First-principles data

Crystal; Space group; System; Method; Remark; Metastable ε(8+/7+) − Ev [eV]
alpha-Al2O3; #167; complex of a carbon dopant on an oxygen site and a carbon dopant on an oxygen site (CO–CO); r²SCAN; "C_O–C_O(+8) may not be converged; the host may rearrange around C_O–C_O(+8); a level of C_O–C_O may be missing"; 0.20